Computed values

Compound & Space group & Method & Result \\
\hline
MnP-type PtGe & - & PBE & unit cell volume 135.0 Å³; number of atoms in the cell 8; volume per atom 16.88 Å³ \\
Mg2ZnO3 & Cmc21, orthorhombic & LDA & unit cell volume (24 atoms) 278.6 Å³; volume per atom 11.61 Å³ \\
CuAu-ordered GaAlN2 & - & HSE06 & unit cell volume 43.46 Å³; number of atoms in the cell 4 \\
WCo & Pmma & HSEsol+SOC & unit cell volume (Z = 2) 49.61 Å³ \\
Y3Al4Sn2 & C2/m & r²SCAN & unit cell volume 418.5 Å³; number of formula units Z 2 \\
AlGa3TeSe2S & Pm, monoclinic & r2SCAN+D3(BJ) & unit cell volume 205.6 Å³; number of atoms in the cell 8; volume per atom 25.70 Å³ \\
Fe3Pd2Ni & Imma, orthorhombic & PET-OMat-S (machine-learned potential) & unit cell volume (24 atoms) 310.8 Å³ \\
GaB3As3P & P3m1, trigonal & r²SCAN & unit cell volume (8 atoms) 121.2 Å³; volume per atom 15.15 Å³ \\